{"formula": "Na2Cm2Ti3O10", "sg": "I4/mmm", "xc": "DFT (r2SCAN)", "E_above_hull [meV atom⁻¹]": 37, "cohesion energy [eV per atom]": 6.25, "calculated density [g cm⁻³]": 6.77, "net magnetic moment [μB per formula unit]": 0.00, "formation energy per atom including spin-orbit coupling [eV per atom]": -3.164}
{"formula": "tetragonal La2Pd2O5", "sg": "P4_2/m, no. 84", "case": "Mn_Pd center", "xc": "r²SCAN with HSE06 band edges", "donor level (+/0) above Ev [eV]": 2.84, "donor level (+/0) below Ec [eV]": 0.03}
{"formula": "orthorhombic Zr3FeN", "sg": "Cmcm, no. 63", "xc": "DFT (r2SCAN)", "largest local moment [μ_B]": 2.08, "magnetization [T]": 0.00, "absolute spin polarisation at the Fermi level [%]": 0.00, "lowest energy among non-FM spin configurations, referenced to FM [meV per magnetic atom]": -72}
{"formula": "orthorhombic Ti3Mo2Ir", "sg": "Cmmm, no. 65", "xc": "DFT (r2SCAN)", "ωp [eV]": 6.16, "root-mean-square Fermi velocity [×10⁵ m/s]": 5.15, "electrical resistivity times electron MFP [×10⁻¹⁶ Ω m²]": 7.16, "minimum plasma frequency [eV]": 5.48, "ħω_p (max) [eV]": 7.12, "ρλ product along the best axis [×10⁻¹⁶ Ω m²]": 5.41}
{"formula": "spinel MgRh2O4", "sg": "Fd-3m", "case": "at 300 K", "xc": "DFT (r2SCAN)", "50% quantile of the κL-weighted phonon frequency distribution for a 100 nm grain size [cm⁻¹]": 118, "90% quantile of the κL-weighted phonon frequency distribution for a 100 nm grain size [cm⁻¹]": 228}
{"formula": "triclinic Cr2Am(P2O7)2", "sg": "P-1, no. 2", "xc": "r²SCAN+U", "electron effective mass m* [m_e]": 11.00}
{"formula": "Ti9Cd2Tl2Al2C5", "sg": "R3m", "xc": "r²SCAN+rVV10", "calculated density [g cm⁻³]": 6.61, "E_hull (compound itself excluded from the hull) [meV atom⁻¹]": 36, "cohesion energy [eV per atom]": 5.56, "electronic density of states at the Fermi level N(EF) [per eV per atom]": 0.37}
{"formula": "rhombohedral KIn2PuI6", "sg": "R3, no. 146", "xc": "r²SCAN+U", "magnetic moment on the plutonium atom [μ_B]": 4.93}